First-principles data

formula, space group, theory, remark, total spin moment [μB/formula unit]
Br₃Cl₃Cs₂Cu₂, Cm, LDA, -, 0.00
ClHoO₄Sb₂, P4/mmm, HSE06, another spin order may be lower, 4.0
Au₃Co, Pm3̄m, r2SCAN, not the ground state, 2.02
CoMoNi₂O₆, P1̄, r2SCAN+U, -, 0.00